rigid-ion Morse (force field) run on TiSiO4 (I-4m2) finished: cell volume V (12 atoms) = 122.1 Å³, volume per atom = 10.17 Å³
DFT (r2SCAN) run on Ag8RhV7F48 (R-3) finished: volume of the unit cell (hexagonal axes, 192 atoms) = 2665 Å³
r²SCAN+rVV10 run on C9H13N3O5 (P21) finished: unit cell volume (Z = 2) = 486.0 Å³
rev-vdW-DF2 run on Mo2SSeTe2 (P3m1) finished: volume of the conventional unit cell = 133.1 Å³, number of atoms in the cell = 6
DFT-PBEsol run on TaTiNbMo5 (I4mm) finished: unit cell volume (Z = 2) = 252.5 Å³, volume per atom = 15.78 Å³
PET-OMat-S (machine-learned potential) run on NiCuBi2 (P-3m1) finished: conventional cell volume (4 atoms) = 82.95 Å³
DFT (r2SCAN) run on La2Sc3 (R-3m) finished: unit cell volume (hexagonal axes) = 436.1 Å³, number of formula units Z = 3, volume per atom = 29.07 Å³
DFT-PBEsol run on HfSnO (P3m1) finished: cell volume V (3 atoms) = 61.43 Å³, volume per atom = 20.48 Å³